When ZnMgSiO4 [Imma, No. 74] (temperature: 300, grain: 20) is calculated with Boltzmann equation in PET-MAD, on a structure that the potential relaxed and DFT didn't, the average lattice thermal conductivity at 300 K for a grain size of 20 nm (BTE, machine-learning potential) is 4.34 W/(m·K). When Mg2YCa2ON3 [R3m, No. 160] (temperature: 300, grain: 20) is calculated with Boltzmann equation in PET-MAD, on a structure that the potential relaxed and DFT didn't, the average lattice thermal conductivity at 300 K for a grain size of 20 nm (BTE, machine-learning potential) is 4.25 W/(m·K).